Computed values

crystal; space group; system; method; remark; formation enthalpy [eV/atom]
KMgRhCl6; P312, trigonal; -; r2SCAN+rVV10; -; -1.67
Sr2V0.75Ti0.25O4; I4/mmm, tetragonal; configurationally random alloy; r2SCAN+U; -; -3.10
SrNi2GaSi; P4/nmm; -; HSE; doubtful: it relaxed to a cell whose proportions differ from the given one's by over 8%; -0.45
TiNbMoPd; P4mm; -; r²SCAN; -; -0.30
ordered Zr0.5Hf0.5Ru; P4/mmm, tetragonal; -; HSE; -; -0.95
Zr5Ge3; P63/mcm, hexagonal; -; revPBE+D3; -; -0.92
Be6CdHgS8; F-43m; -; MACE-MPA-0 (machine-learned potential); -; -0.78
RbBa(CO3)2; C2/c, monoclinic; -; r²SCAN; -; -1.94